Calculated properties

- Mo3IrB3 (space group Cmcm): r2SCAN ΔE<sub>hull</sub> 49 meV per atom, cohesive energy (E<sub>coh</sub>) 6.52 eV/atom, DOS at the Fermi level 0.51 per eV per atom, bare electronic specific heat coefficient γ 8.47 mJ/(mol K²), theoretical density 11.03 g/cm³, energy of formation including the spin-orbit interaction -0.434 eV/atom
- Ba<sub>4</sub>Y<sub>2</sub>Cu<sub>5</sub>FeO<sub>14</sub> (space group Cmmm, no. 65): r2SCAN ΔE<sub>hull</sub> 21 meV per atom, cohesive energy (E<sub>coh</sub>) 5.23 eV/atom, DOS at the Fermi level 0.14 per eV per atom, bare electronic specific heat coefficient γ 8.6 mJ/(mol K²), theoretical density 6.36 g/cm³